Simulation summary

Compound, Space group, Case, Theory, Remark, Result
RbNaZn2P2, P-3m1, "H in an interstitial position, in the growth that favours it most", r2SCAN with HSE06 band edges, further charges may be stable, "defect formation energy ΔH_D,q (q = +1, E_F = E_V) 0.64 eV; defect formation energy ΔH_D,q (q = -1, E_F = E_V) 2.08 eV"
KBi4F13, I-4, "H in an interstitial position, in the growth that favours it most", r2SCAN with HSE06 band edges, -, "defect formation energy ΔH_D,q (q = +1, E_F = E_V) -2.71 eV; defect formation energy ΔH_D,q (q = 0, E_F = E_V) 2.70 eV; defect formation energy ΔH_D,q (q = -1, E_F = E_V) 6.52 eV"
ordered In0.5Al0.5N, Pmc21, "substitutional O impurity at the N site, site 2b at 0.5 0.37 0.15, in equilibrium with the phases into which the crystal would decompose", r2SCAN with HSE06 band edges, -, "defect formation energy ΔH_D,q (q = +1, E_F = E_V) -1.51 eV; defect formation energy ΔH_D,q (q = 0, E_F = E_V) 0.96 eV"
Ca3Al2Si3O12, Ia-3d, "vacancy on the Si sublattice, in the growth that favours it most", r2SCAN with HSE06 band edges, further charges may be stable, "defect formation energy ΔH_D,q (q = +2, E_F = E_V) 2.06 eV; defect formation energy ΔH_D,q (q = +1, E_F = E_V) 4.01 eV; defect formation energy ΔH_D,q (q = 0, E_F = E_V) 6.36 eV; defect formation energy ΔH_D,q (q = -3, E_F = E_V) 15.90 eV; defect formation energy ΔH_D,q (q = -4, E_F = E_V) 20.76 eV"
Li2CN2 (lithium cyanamide), I4/mmm, "vacancy on the Li sublattice, in the growth that favours it most", r2SCAN with HSE06 band edges, further charges may be stable, "defect formation energy ΔH_D,q (q = +1, E_F = E_V) 3.45 eV; defect formation energy ΔH_D,q (q = 0, E_F = E_V) 2.60 eV; defect formation energy ΔH_D,q (q = -1, E_F = E_V) 4.02 eV"
MoSeS (molybdenum sulfide selenide), P-3m1, "substitutional Ni impurity at the Mo site, in the growth that favours it most", r2SCAN+rVV10 with HSE06 band edges, further charges may be stable, "defect formation energy ΔH_D,q (q = -4, E_F = E_V) 7.42 eV"
α-strontium aluminate, -, "vacancy on the O sublattice, site 2a at 0.34 0.5 0.33, in the growth that favours it most", r2SCAN with HSE06 band edges, further charges may be stable, "defect formation energy ΔH_D,q (q = +1, E_F = E_V) -2.04 eV"
TeO3, R-3c, "interstitial H, in equilibrium with the phases into which the crystal would decompose", r2SCAN with HSE06 band edges, -, "defect formation energy ΔH_D,q (q = +1, E_F = E_V) -1.84 eV; defect formation energy ΔH_D,q (q = 0, E_F = E_V) 1.04 eV"